Computed values

EuOF in R-3m by r2SCAN and HSE06 → ωLO,max 547 cm-1
C54 Al2Ru by r2SCAN meta-GGA → ωLO,max 423 cm-1
perovskite CoKF3 by r2SCAN+U and HSE06 → ωLO,max 527 cm-1
orthorhombic Sr4Ba3O7 in Immm, no. 71 by r2SCAN meta-GGA → ωLO,max 451 cm-1
YbBr2 in Pbca by r2SCAN and r2SCAN+rVV10 → ωLO,max 169 cm-1
α′-Ga2S3 in Cc, no. 9 by r2SCAN meta-GGA → ωLO,max 429 cm-1 [observed: Ga2S3 (γ, F-43m): zone-centre LO phonon = 10.8 THz, or 360 cm⁻¹ (298 K, infrared reflectivity)]
Ba4Ta2WO12 in R3m by r2SCAN meta-GGA → ωLO,max 885 cm-1
orthorhombic Sr3AsN in Imma, no. 74 by r2SCAN and r2SCAN+rVV10 → ωLO,max 427 cm-1
rhombohedral NbSeI in R3m, no. 160 by r2SCAN+rVV10 and HSE06 → ωLO,max 311 cm-1
monoclinic Fe5Na3O9 in C2/c, no. 15 by r2SCAN+U and HSE06 → ωLO,max 766 cm-1
orthorhombic NiLa4LiO8 in Cmmm, no. 65 by r2SCAN+U and HSE06 → ωLO,max 725 cm-1
Mg(HSO4)2 in P21/c by r2SCAN meta-GGA → ωLO,max 3358 cm-1
triclinic SnNiOS in P-1, no. 2 by r2SCAN and HSE06 → ωLO,max 596 cm-1
tetragonal Mn2CaP2 in I4/mmm, no. 139 by r2SCAN+U and HSE06 → ωLO,max 327 cm-1
monoclinic MoCsP2O7 in P21/c, no. 14 by r2SCAN+U and HSE06 → ωLO,max 1265 cm-1
orthorhombic Mo3Y2O12 in Pba2, no. 32 by r2SCAN meta-GGA → ωLO,max 1005 cm-1
orthorhombic Ho2BaO4 in Pnma, no. 62 by r2SCAN meta-GGA → ωLO,max 582 cm-1
ZrRhAs in F-43m by r2SCAN meta-GGA → ωLO,max 259 cm-1
monoclinic VS3O9 in Cc, no. 9 by r2SCAN+U and HSE06 → ωLO,max 1386 cm-1
TlBS2 in R-3m by r2SCAN meta-GGA → ωLO,max 744 cm-1
Ba2GaNbO6 in Fm-3m by r2SCAN meta-GGA → ωLO,max 678 cm-1